Simulation summary

Within DFT (PBEsol), AlB3N2Sb2 (Cm) is found to have a conventional cell volume of 206.7 Å³, a number of atoms in the cell of 16 and a volume per atom of 12.92 Å³.